Computed values

As measured, GeTe (distorted rock-salt, R3m) has a refractive index of 6 (electronic part, low-frequency (long-wavelength) limit). With HSE06, on the structure from r²SCAN+D4, of the electrons alone, at long wavelengths, we obtain for GeTe (Pnma) a birefringence in HSE06 of 0.820 and a refractive index in HSE06 of 3.963.
With HSE06, on the structure from r²SCAN+rVV10, of the electrons alone, at long wavelengths, we obtain for SnSi (P63mc) a birefringence in HSE06 of 0.119 and a refractive index in HSE06 of 3.608.